With r²SCAN, we obtain for IrCu2Al3 (space group Fmm2) a unit-cell volume of 328.6 Å³ and a number of formula units Z of 4.